Calculated properties

Task: estimate the LAK result for Fe$_{2}$MnSi (Fm-3m).
Answer: volume of the conventional unit cell (16 atoms) 209.3 Å³

Task: estimate the r2SCAN meta-GGA result for MgHgGe2As4 (I-4).
Answer: volume of the conventional unit cell 399.6 Å³ and number of atoms in the cell 16

Q: What does r2SCAN meta-GGA give for BaSnS$_{2}$ (P2$_{1}$/c)?
A: The cell volume is 474.6 Å³ and the number of formula units Z is 4.

Q: What does r2SCAN meta-GGA give for Hg$_{2}$Zn$_{5}$Se$_{2}$Te$_{5}$ (R3m)?
A: The unit-cell volume (hexagonal axes) is 1209 Å³, the number of formula units Z is 3 and the volume per atom is 28.77 Å³.

Q: What does r2SCAN meta-GGA give for ScCuOS (P4/nmm)?
A: The volume of the unit cell (Z = 2) is 108.6 Å³ and the volume per atom is 13.58 Å³.

Task: estimate the r2SCAN meta-GGA result for Hf$_{2}$Zr$_{2}$Nb$_{3}$N$_{7}$ (C2/m).
Answer: volume of the conventional unit cell (Z = 2) 319.2 Å³

Task: estimate the PET-MAD-S 1.6+D3(BJ) (machine-learned potential) result for CsKTeSe (P3m1).
Answer: unit cell volume 173.4 Å³ and number of atoms in the cell 4

Q: What does EAM (force field) give for Ti$_{4}$CoCu$_{3}$ (I4mm)?
A: The unit cell volume (Z = 2) is 234.7 Å³.

Task: estimate the r2SCAN+D3(BJ)-ATM result for PtSeTe (P3m1).
Answer: volume of the conventional unit cell 68.38 Å³, number of atoms in the cell 3 and volume per atom 22.79 Å³

Task: estimate the DFT (PBEsol) result for TiCr$_{2}$MnO$_{8}$ (Cm).
Answer: conventional cell volume (Z = 2) 263.3 Å³

Task: estimate the rev-vdW-DF2 result for selenium (Se) (P2$_{1}$/c).
Answer: unit cell volume 941.8 Å³ and number of atoms in the cell 32

Task: estimate the BEEF-vdW result for MgInIBrCl (Pmmm).
Answer: unit-cell volume (5 atoms) 160.9 Å³ and volume per atom 32.17 Å³